Calculated properties

Within r2SCAN+rVV10, triclinic C16H10ClCuN5O (space group P-1) is found to have a volume per atom of 10 Å³ per atom. orthorhombic Mn3Ta2Ti3 (space group Immm) was studied in r2SCAN, where its ΔHf equals 0.0 eV/atom. Within r2SCAN+rVV10, CsGdTe4 (space group P4/nbm) is found to have an in-plane (ab) electron effective mass of 0.54 m₀ and an electron effective mass along c of 4.7 m₀. Within PET-OMAD-S+D3(BJ) (machine-learned potential), rhombohedral Al5PAs4 (space group R3m) is found to have a volume per atom of 22 Å³ per atom. Within r2SCAN shifted to the HSE06 gap, orthorhombic CoGdH3 (space group Cmcm) is found to have a calculated absorption threshold measured from the band-gap energy of 0.49 eV, a direct absorption onset at α = 10 μm⁻¹ of 1.27 eV, a direct absorption coefficient at 589 nm of 36 per μm and a limiting efficiency of a 0.5-micrometre-thick solar cell based on the direct absorption spectrum of 4.8 %. the (11-20) trigonal Bi2BaO6 surface (space group P-31m) (film thickness 11.2 Å) was studied in HSE06, where its mean NN distance equals 2.117 Å, its film thickness t from the outermost nuclear positions equals 10.45 Å and its closest atom–atom distance equals 1.937 Å. A substitutional Al impurity at the Ti site (Al_Ti) in triclinic TiCa4N4 (space group P-1) (under the most favorable growth conditions for the defect) was studied in r2SCAN with HSE06 band edges, where its charge-state +3 formation energy (EF at the VB maximum) equals 0.98 eV, its charge-state +2 formation energy (EF at the VB maximum) equals 0.68 eV, its charge-state 0 formation energy (EF at the VB maximum) equals 1.13 eV and its charge-state -1 formation energy (EF at the VB maximum) equals 1.81 eV. Within r2SCAN+U, monoclinic CuEr2B4O10 (space group P21/c) (remark: 4f levels left out) is found to have a distance to the convex hull of 0.0 meV atom⁻¹, a calculated density of 6.59 g/cm3 and a M_tot (excl. 4f) of 1 μB per formula unit. rhombohedral Pd3Ca4 (space group R-3m) was studied in r2SCAN, where its imaginary dielectric function ε2 (interband only) at 0.5 eV equals 32, its imaginary dielectric function ε2 (interband only) at 0.75 eV equals 44, its imaginary dielectric function ε2 (interband only) at 1 eV equals 53, its imaginary dielectric function ε2 (interband only) at 1.25 eV equals 31, its imaginary dielectric function ε2 (interband only) at 1.5 eV equals 21 and its imaginary dielectric function ε2 (interband only) at 2 eV equals 10. NaAmIrH6 (space group F-43m) was studied in r2SCAN, where its distance to the convex hull equals 0.0 meV atom⁻¹, its energy of cohesion equals 3.30 eV/atom, its calculated density equals 7.76 g/cm3 and its spin-orbit-corrected formation energy per atom equals -0.561 eV/atom. Within r2SCAN+rVV10, tetragonal In3Ru (space group P42/mnm) is found to have a shear modulus of elasticity of 55 GPa and an elastic modulus (E) of 140 GPa. triclinic TiFeF6 (space group P-1) was studied in r2SCAN+U, where its Weiss temperature θW equals -6.6 K. tetragonal AlSr8 (space group I4/mmm) was studied in r2SCAN, where its wavelength at the reflectance minimum equals 390 nm and its reflectivity at the dip wavelength equals 42 %. Within r2SCAN+rVV10, amorphous Hf54La46 oxynitride with 33% N (remark: a learned potential made the glass; this method failed its lab check; its conductivities tend to be low) is found to have a κAF at 100 K of 0.396 W/(m·K), a κAF at 150 K of 0.518 W/(m·K), a κAF at 200 K of 0.605 W/(m·K), a κAF at 250 K of 0.666 W/(m·K), a κAF at 400 K of 0.760 W/(m·K) and a κAF at 500 K of 0.788 W/(m·K). trigonal PtMoTe4 (space group P-3m1) was studied in HSE06, where its DOS within ~0.2 eV of EF equals 0.260 states/eV per atom, its spin polarization near the Fermi level equals 45.06 % and its maximum local spin moment equals 2.421 μ_B. Within r2SCAN, tetragonal Cu4O3 (space group I41/amd) (at T = 300 K) is found to have a κ_lat (a axis) of 16 W/(m·K), a κ_lat (b axis) of 16 W/(m·K) and a lattice thermal conductivity along the c axis of 13 W/(m·K). rhombohedral LiNCO (space group R3m) was studied in DD-RSH-CAM, where its calculated electronic band gap equals 8.8 eV. Within r2SCAN, monoclinic MgCaSrTe3 (space group C2/c) is found to have a ΔHf of -1.6 eV/atom. Within r2SCAN, pyrite iridium ditelluride is found to have a mean Bader basin volume V_Bader of Ir of 20.3 Å3 and a mean Bader basin volume V_Bader of Te of 24.2 Å3. A random mixed crystal of CuGa(S1−xSex)2 (x = 0.625) (space group I-42d) was studied in r2SCAN, where its mean first-shell distance R for Cu–S pairs equals 2.29 Å, its mean first-shell distance R for Cu–Se pairs equals 2.42 Å, its mean first-shell distance R for Ga–S pairs equals 2.32 Å and its mean first-shell distance R for Ga–Se pairs equals 2.42 Å. Within r2SCAN+SOC, monoclinic Sn4CuAuPd4 (space group Pm) (+3.6% [010] uniaxial strain) is found to have a calculated electronic band gap of 0.0 eV. Within r2SCAN, Mg migration by the interstitial mechanism in HfO2 (polar orthorhombic, charge +2) (remark: this method missed its lab check) is found to have an activation energy for migration along [0 0 1] of 2.31 eV. Tl(0001) in contact with IrSi(011) was studied in r2SCAN+rVV10, where its separation work equals 1.47 J m-2, its adhesion work (no more than twice the surface energy of the metal) equals 0.94 J m-2, its contact angle equals 0 degrees and its interfacial distance equals 2.11 Å. A vacant Nb site (Vac_Nb) in monoclinic gallium niobate (space group C2/m) was studied in HSE06 (remark: further charges may be stable), where its (0/3+) CTL above the VBM equals 1.24 eV, its (0/3+) CTL below the CBM equals 3.88 eV, its (-/0) CTL above the VBM equals 2.11 eV, its (-/0) CTL below the CBM equals 3.01 eV, its (2-/-) CTL above the VBM equals 2.90 eV and its (2-/-) CTL below the CBM equals 2.22 eV.